| Compound | Space group | Theory | Result | measured |
|---|---|---|---|---|
| Pd9Ga2Bi | P4/mmm | DFT-r2SCAN | shear modulus 43.0 GPa; E 119 GPa; transverse contraction ratio 0.38; ρ_calc 11.7 g/cm^3; B 164 GPa; A_U 1.2 | - |
| Tl4V2O7 | P-3m1 | DFT-r2SCAN | shear modulus 14 GPa; E 38 GPa | - |
| ErSnGe | Cmcm, orthorhombic | DFT-r2SCAN | shear modulus 46.4 GPa; E 115 GPa; transverse contraction ratio 0.24; ρ_calc 8.60 g/cm^3; B 70.9 GPa; A_U 0.61 | - |
| MnN | F-43m, cubic | DFT-r2SCAN | shear modulus 38 GPa; E 106 GPa | - |
| MgZn8 | I4/mmm, tetragonal | DFT-r2SCAN | shear modulus 11.7 GPa; E 33.5 GPa; transverse contraction ratio 0.43; ρ_calc 6.80 g/cm^3; B 79.3 GPa; A_U 9.3 | - |
| Cu3MgCr4O12 | Im-3, cubic | r²SCAN+U | shear modulus 109 GPa; E 282 GPa; transverse contraction ratio 0.29; ρ_calc 5.47 g/cm^3; B 227 GPa; A_U 0.01 | - |
| Zr4Cr | I4/m | DFT-r2SCAN | shear modulus 24.8 GPa; E 67.7 GPa; transverse contraction ratio 0.37; ρ_calc 6.38 g/cm^3; B 84.3 GPa; A_U 4.3 | - |
| NbCrPt6 | P4/mmm, tetragonal | DFT-r2SCAN | shear modulus 104 GPa; E 273 GPa; transverse contraction ratio 0.32; ρ_calc 17.8 g/cm^3; B 248 GPa; A_U 0.41 | - |
| Cs2HgB9Se9 | P-1, triclinic | DFT-r2SCAN | shear modulus 4.7 GPa; E 12.4 GPa; transverse contraction ratio 0.33; ρ_calc 3.89 g/cm^3; B 9.5 GPa; A_U 2.8 | - |
| GaV3O9 | C2/c, monoclinic | r²SCAN+U+rVV10 | shear modulus 29 GPa; E 70 GPa | - |
| Rh2SbTe | P-6m2 | DFT-r2SCAN | shear modulus 50.8 GPa; E 136 GPa; transverse contraction ratio 0.34; ρ_calc 9.66 g/cm^3; B 144 GPa; A_U 0.26 | - |
| Y3Ag4Al2 | C2/m, monoclinic | DFT-r2SCAN | shear modulus 34.2 GPa; E 89.4 GPa; transverse contraction ratio 0.31; ρ_calc 6.38 g/cm^3; B 74.4 GPa; A_U 0.31 | - |
| Mg2PdZn3 | R-3m, rhombohedral | DFT-r2SCAN | shear modulus 56.8 GPa; E 142 GPa; transverse contraction ratio 0.25; ρ_calc 6.09 g/cm^3; B 93.0 GPa; A_U 0.21 | - |
| RbCu2NbTe4 | Ama2, orthorhombic | r²SCAN+rVV10 | shear modulus 9.3 GPa; E 24.6 GPa | - |
| CoSbSe | Pmn21 | DFT-r2SCAN | shear modulus 77.5 GPa; E 188 GPa; transverse contraction ratio 0.22; ρ_calc 7.74 g/cm^3; B 110 GPa; A_U 0.29 | CoSbSe (marcasite type, Pnnm): density 7.68 g/cm³ (298 K, X-ray density) |
| C4H10O6Zn | C2/c, monoclinic | r²SCAN+rVV10 | shear modulus 8.2 GPa; E 21.5 GPa; transverse contraction ratio 0.31; ρ_calc 2.02 g/cm^3; B 13.5 GPa; A_U 2.9 | - |
| Pr2AuP3 | Pnma, orthorhombic | DFT-r2SCAN | shear modulus 41.1 GPa; E 105 GPa; transverse contraction ratio 0.28; ρ_calc 7.05 g/cm^3; B 77.5 GPa; A_U 0.39 | - |
| Ru2TiAl | I4/mmm, tetragonal | DFT-r2SCAN | shear modulus 101 GPa; E 263 GPa | - |
| Sc5Ge2Sb2 | Cmce, orthorhombic | DFT-r2SCAN | shear modulus 45 GPa; E 114 GPa | - |
| Y8AsTe3S3 | R-3m, rhombohedral | r²SCAN+rVV10 | shear modulus 43.0 GPa; E 108 GPa; transverse contraction ratio 0.25; ρ_calc 5.39 g/cm^3; B 73.2 GPa; A_U 0.92 | - |
| BaAu2Ge | I-4m2 | DFT-r2SCAN | shear modulus 16.5 GPa; E 45.3 GPa; transverse contraction ratio 0.37; ρ_calc 9.35 g/cm^3; B 59.5 GPa; A_U 2.4 | - |
| TaMo3B2C2 | Amm2, orthorhombic | DFT-r2SCAN | shear modulus 214 GPa; E 528 GPa; transverse contraction ratio 0.23; ρ_calc 10.1 g/cm^3; B 331 GPa; A_U 0.14 | - |
| Cd(OH)Cl | P63mc, hexagonal | r²SCAN+rVV10 | shear modulus 18.6 GPa; E 49.8 GPa; transverse contraction ratio 0.34; ρ_calc 4.65 g/cm^3; B 46.9 GPa; A_U 0.55 | - |
| YMgGa3 | Cmcm, orthorhombic | DFT-r2SCAN | shear modulus 45.4 GPa; E 112 GPa; transverse contraction ratio 0.23; ρ_calc 5.21 g/cm^3; B 68.3 GPa; A_U 0.31 | - |
| RhTa5O14 | P2/c, monoclinic | r²SCAN+rVV10 | shear modulus 76 GPa; E 197 GPa | - |
| YCuGe | P63/mmc | DFT-r2SCAN | shear modulus 59.8 GPa; E 149 GPa; transverse contraction ratio 0.24; ρ_calc 6.52 g/cm^3; B 92.6 GPa; A_U 0.44 | - |
| C7H6Cl4N2O2 | Cc, monoclinic | r²SCAN+rVV10 | shear modulus 5.3 GPa; E 14.2 GPa; transverse contraction ratio 0.33; ρ_calc 1.80 g/cm^3; B 13.5 GPa; A_U 2.3 | - |
| W3Ru | Pm-3n, cubic | DFT-r2SCAN | shear modulus 140 GPa; E 367 GPa; transverse contraction ratio 0.31; ρ_calc 17.5 g/cm^3; B 320 GPa; A_U 0.74 | - |
| CaTe2O5 | P21/c, monoclinic | DFT-r2SCAN | shear modulus 19 GPa; E 47 GPa | - |
| La2GeO2S3 | Pnma, orthorhombic | DFT-r2SCAN | shear modulus 41.3 GPa; E 104 GPa; transverse contraction ratio 0.26; ρ_calc 5.03 g/cm^3; B 72.8 GPa; A_U 0.15 | - |
| ordered Tl2SiTe2.5Se0.5 | C2, monoclinic | r²SCAN+rVV10 | shear modulus 4 GPa; E 12 GPa | - |
| KIr2Sb2 | I4/mmm, tetragonal | r²SCAN+rVV10 | shear modulus 29 GPa; E 74 GPa | - |